Simulation summary

V2PaSi2C in I4/mmm, (103) face | DFT-r2SCAN | surface energy: 1.8 J/m²
Zr4HfN6 in Cmcm | DFT-r2SCAN | plasma frequency: 3.38 eV | rms Fermi velocity: 4.70 ×10⁵ m/s | resistivity times mean free path: 22.2 ×10⁻¹⁶ Ω m² | lowest plasma frequency: 2.18 eV | highest plasma frequency: 4.63 eV | resistivity times mean free path along best axis: 12.9 ×10⁻¹⁶ Ω m²
ZrSc4N4 in I4/m | DFT-r2SCAN | volume: 13 Å³ per atom
Al2RuCu in P4/mmm | DFT-r2SCAN | volume: 13 Å³ per atom
ThAgPO in P4/nmm, holes | HSE06+SOC | highest power factor over relaxation time (with a coefficient of at least 100 microvolt per K, 300 K): 2.3 ×10¹⁰ W/(m K² s) | highest power factor over relaxation time (with a coefficient of at least 100 microvolt per K, 600 K): 9.3 ×10¹⁰ W/(m K² s)
RuZr2Ge2 in C2/m, 99Ru Mössbauer resonance | DFT-r2SCAN | isomer shift against Ru metal (Ru): -0.36 mm/s | quadrupole coupling (Ru): 0.40 mm/s | field gradient Vzz (Ru): 5.19 ×10²¹ V/m² | field gradient's asymmetry (Ru): 0.14
a-Se-Ge-Sb (36 at.% Ge and 26 at.% Sb, balance Se) | r²SCAN+rVV10 (remark: a learned potential made the glass) | density: 5.19 g/cm³
TcTa in Pm-3m, n-type carriers | r²SCAN+SOC (remark: The undoped crystal's own electrons and holes change the coefficient by 10 μV/K or more up to 10²¹ per cm³ at 300 K, up to 10²¹ at 600 K and up to 10²¹ at 900 K, and the second set's often at heavier doping and lower temperature too. Those values, of which some even have their sign reversed, hang on the overlap, and on giving electrons and holes the same relaxation time. HSE06 gives these bands no gap) | Seebeck coefficient at 300 K (doping 1e+18 per cm³): 3 μV/K | Seebeck coefficient at 300 K (doping 1e+19 per cm³): 3 μV/K | Seebeck coefficient at 300 K (doping 1e+20 per cm³): 3 μV/K | Seebeck coefficient at 300 K (doping 1e+21 per cm³): 2 μV/K
Rb2AgNbS4 in Fddd, interstitial S, in the growth that favours it most | r²SCAN+rVV10 with HSE06 band edges (remark: further charges may be stable) | formation energy with Fermi level at valence band top (charge +2): 0.52 eV | formation energy with Fermi level at valence band top (charge +1): 0.42 eV | formation energy with Fermi level at valence band top (charge 0): 0.78 eV
sodium triphosphate in C2/c | DFT-r2SCAN | nearest neighbours (P–O): 1.50 Å | nearest neighbours (Na–O): 2.28 Å
RhPt2Al2 in Cmmm | DFT-r2SCAN | formation energy: -1.0 eV per atom
molybdenum sulfoselenide in P-6m2, S-site vacancy | DFT-HSE06 | transition level above valence band (0/-1): 0.63 eV | transition level below conduction band (0/-1): 0.36 eV